Ga2SiTe in #122, uniaxial [001] strain of +1% / DFT (r2SCAN) / static dielectric constant ε_0: 14.7